DFT results

We ran AMSET without the carriers' screening of phonons (r2SCAN's bands fitted to HSE06's, with spin-orbit coupling) on tetragonal silver magnesium indium telluride (AgMg2InTe4) [I-42m, no. 121] and found that its electron mobility at 300 K (AMSET) is 344 cm²/Vs, its AMSET-calculated power factor (PF) at 300 K, maximised over electron concentration is 3.2 μW/(cm K²), its Seebeck coefficient calculated with AMSET at 300 K and an electron concentration of 10¹⁹ cm⁻³ is -107 μV K⁻¹, its peak n-type ZT at 300 K with an assumed lattice thermal conductivity is 0.09, its AMSET electron mobility along the second-best axis at 300 K is 357 cm²/Vs and its Fröhlich scattering rate for electrons in the pristine material at 300 K is 28.8 per ps.